Q: What does r2SCAN + SOC give for conduction electrons in Sr₂GeS₄ (P2₁/m, No. 11)?
A: The highest power factor over relaxation time (300 K) is 7.6 ×10¹⁰ W/(m K² s), the highest power factor over relaxation time (600 K) is 18 ×10¹⁰ W/(m K² s) and the highest power factor over relaxation time (900 K) is 29 ×10¹⁰ W/(m K² s).

Q: What does r²SCAN give for Sr2CaNi9 (R-3m)?
A: The magnetisation is 0.21 T and the spin polarisation at Fermi level is -54 %.

Q: What does r²SCAN give for BeAl2B28 (P1)?
A: The electron density of states mass is 1.4 m_e, the effective density of conduction states at 300 K is 4e+19 per cm³, the distance to the next conduction band is 0.41 eV, the hole mass is 0.80 m_e, the hole density of states mass is 1.1 m_e and the effective density of valence states at 300 K is 2.8e+19 per cm³.

Task: estimate the r2SCAN with HSE06 band edges result for the point defect F_Te in La₂Ag₂O₂TeSe (P4mm, No. 99) (remark: further charges may be stable).
Answer: transition level above valence band (+1/-1) 0.79 eV and transition level below conduction band (+1/-1) 1.26 eV

Q: What does r²SCAN give for CaV₄O₁₀ (Aem2, No. 39)?
A: The energy above hull is 43 meV/atom, the cohesive energy is 5.98 eV/atom and the density is 3.48 g/cm³.

Task: estimate the r²SCAN result for TmH2 (Fm-3m) (remark: metallic, and in good metals electrons carry most of the heat).
Answer: electronic thermal conductivity by Wiedemann Franz at 300 K 51 W/(m K), bulk over shear modulus 1.46, longitudinal sound speed 4.55 km/s, transverse sound speed 2.72 km/s, mean sound speed 3.01 km/s, Debye temperature 406 K and minimum lattice thermal conductivity 1.1 W/(m K)

Task: estimate the r2SCAN+rVV10 result for Pm3̄m yttrium hexaboride (110) on I4̄3d bismuth orthosilicate (110) (remark: this method failed a lab check: work of separation).
Answer: work of separation 1.59 J/m²

Task: estimate the GGA-PBEsol result for the MnCo₂Ga₈ (110) surface (Cmmm, No. 65) (19.2 Å film).
Answer: mean distance to the nearest neighbour 2.383 Å, distance between the film's outermost nuclei 17.89 Å and shortest distance between two atoms 2.345 Å

Task: estimate the r²SCAN result for ThOSe (P4/nmm).
Answer: electron Frohlich coupling 1.24, electron polaron binding 53 meV, electron polaron mass 0.64 m_e, hole Frohlich coupling 1.17, hole polaron binding 50 meV and hole polaron mass 0.59 m_e

Task: estimate the r²SCAN result for SrTi(PO4)2 (C2/m).
Answer: bulk over shear modulus 1.47, longitudinal sound speed 6.43 km/s, transverse sound speed 3.84 km/s, mean sound speed 4.25 km/s, Debye temperature 539 K and minimum lattice thermal conductivity 1.4 W/(m K)

Task: estimate the r²SCAN result for the (010) surface of LaPd3Pt2 (Cmmm).
Answer: work function 2.97 eV

Q: What does r²SCAN give for TaMoC (P4/nmm, No. 129)?
A: The plasma frequency is 6.00 eV, the rms Fermi velocity is 5.47 ×10⁵ m/s, the resistivity times mean free path is 8.68 ×10⁻¹⁶ Ω m², the lowest plasma frequency is 5.70 eV, the highest plasma frequency is 6.15 eV and the resistivity times mean free path along best axis is 8.43 ×10⁻¹⁶ Ω m².

Q: What does HSE give for Ca₃Cr₂O₇ (Cmc2₁, No. 36)?
A: The calculated least direct gap is 2.46 eV.

Task: estimate the r²SCAN result for half-Heusler MnCoTe (+1.5% uniaxial strain along [111]).
Answer: density of states within about 0.2 eV of the Fermi level 0.433 states/eV per atom, mean Fermi velocity 4.587 10⁵ m/s, spin polarisation near the Fermi level 96.51 %, largest spin moment on one atom 3.864 μB, energy relative to the unstrained cell 1.580 meV/atom and uniaxial stress, positive in tension 2.010 GPa

Q: What does HSE give for In on Ga's site next to a vacancy of Ga in β-Ga2O3 (C2/m) (remark: In_Ga–v_Ga can rearrange into a lower defect; the host may rearrange around v_Ga(-2); v_Ga can rearrange into a lower defect)?
A: The binding energy (positive if they attract) (Fermi level at mid-gap) is 0.18 eV.

Task: estimate the r2SCAN+rVV10 shifted to the HSE06 gap result for TlAuPuSe3 (Cmcm).
Answer: refractive index at long wavelengths 3.66, electronic permittivity 13.4, refractive index at 589 nm 2.82, birefringence at long wavelengths 0.591, birefringence at 589 nm 0.828 and onset of direct absorption at 1 per μm 0.80 eV

Task: estimate the HSE result for Er₃CuGeS₇ (P6₃, No. 173) (remark: 4f levels left out).
Answer: calculated band gap 2.76 eV

Q: What does r2SCAN+U give for Sr₂CuAtO₆ (I4/m, No. 87)?
A: The resistivity times mean free path along worst axis is 497 ×10⁻¹⁶ Ω m².

Task: estimate the r2SCAN+rVV10 result for Pm3̄m YbHg(100) on Pca2₁ zirconia(100).
Answer: shortest distance across 2.25 Å and interface dipole -0.70 eV

Q: What does r²SCAN give for CsMgAlF6 (Imma)?
A: The r2SCAN gap without the coupling is 8.06 eV.

Q: What does r²SCAN give for Sb3O(PO4)3 (P21/m)?
A: The nearest neighbours (P–O) is 1.51 Å and the nearest neighbours (Sb–O) is 1.92 Å.

Task: estimate the r²SCAN result for PuNi3-type YNi₃.
Answer: unscreened plasma energy of free electrons 2.82 eV, least unscreened plasma energy over polarisations 2.57 eV, lowest plasmon 10.35 eV, plasmonic quality −ε1/ε2 at 633 nm 0.27, sunlight absorbed by an opaque piece 36 % and daylight through a 10 nm film 21 %

Task: estimate the r²SCAN result for MoMn4Al (F-43m).
Answer: bulk modulus 93 GPa

Q: What does r2SCAN+rVV10 give for CsAgO (I4/mmm, No. 139)?
A: The bulk over shear modulus is 2.71, the longitudinal sound speed is 2.71 km/s, the transverse sound speed is 1.35 km/s, the mean sound speed is 1.51 km/s, the Debye temperature is 151 K and the minimum lattice thermal conductivity is 0.34 W/(m K).